CdMg3Se4 in P-43m | PET-OMat-S (machine-learned potential) | unit cell volume (8 atoms) 221.3 Å³
WFeZn2O6 in P21/c | r2SCAN+U | unit cell volume 211.8 Å³ | number of formula units Z 2
Li2Mn2Hg13O3 in C2/m | r2SCAN | unit cell volume (Z = 2) 811.2 Å³ | volume per atom 20.28 Å³
NbKS2 in R-3m | r2SCAN+rVV10 | unit cell volume (hexagonal axes, 24 atoms) 476.9 Å³ | volume per atom 19.87 Å³
Cu9MgY2 in R-3m | r2SCAN | unit cell volume (hexagonal axes, 36 atoms) 542.5 Å³
C15 Al2Ho | r2SCAN | unit cell volume (Z = 8) 475.4 Å³
Al2CuPN4 in P-42m | HSEsol | unit cell volume (8 atoms) 77.76 Å³ | volume per atom 9.720 Å³
C2H9N4Te4P in Cc | rVV10 | unit cell volume (80 atoms) 1328 Å³ | volume per atom 16.60 Å³
CuAu-ordered Ga2PAs in P-4m2 | MACE-MPA-0 (machine-learned potential) | unit cell volume 88.81 Å³ | number of formula units Z 1
Mn5Fe3 in Cmmm | r2SCAN (remark: doubtful) | unit cell volume (16 atoms) 223.7 Å³
Mg5Ca4Sr in P4/mmm | r2SCAN | unit cell volume 324.1 Å³ | number of formula units Z 1
cristobalite-type boron phosphate in I-4 | r2SCAN | unit cell volume 126.1 Å³ | number of atoms in the cell 12 | volume per atom 10.51 Å³
GaCu4Pd5 in P4/mmm | r2SCAN | unit cell volume 134.1 Å³ | number of formula units Z 1 | volume per atom 13.41 Å³
In2SeS in Cm | PET-MAD-S 1.6+D3(BJ) (machine-learned potential) | unit cell volume 665.9 Å³ | number of atoms in the cell 24
CsScW2O8 in P-3m1 | r2SCAN | unit cell volume (12 atoms) 240.4 Å³
cubic indium(III) nitride | HSE06 | unit cell volume (Z = 4) 123.4 Å³ | volume per atom 15.43 Å³
Ga2Al3 in R-3m | SevenNet-0 (machine-learned potential) | unit cell volume (hexagonal axes, 15 atoms) 258.4 Å³ | volume per atom 17.22 Å³
LiAg in P4/mmm | PET-MAD-S 1.6 (machine-learned potential) | unit cell volume (2 atoms) 31.21 Å³
Zn3Fe3NbZr5 in Cmm2 | SevenNet-0 (machine-learned potential) | unit cell volume (24 atoms) 405.1 Å³ | volume per atom 16.88 Å³
magnesiochromite (magnesium chromite) | r2SCAN+D4 | unit cell volume (Z = 8) 595.8 Å³ | volume per atom 10.64 Å³
PtZr2Si2 in Immm | OFR2 | unit cell volume 167.2 Å³ | number of formula units Z 2 | volume per atom 16.72 Å³
GeSi in R-3m | r2SCAN | unit cell volume (hexagonal axes) 257.0 Å³ | number of formula units Z 6
Ni2B in I4/mcm | PBE | unit cell volume 105.6 Å³ | number of atoms in the cell 12
anhydrite (CaSO4) in Cmcm | LDA | unit cell volume 287.8 Å³ | number of atoms in the cell 24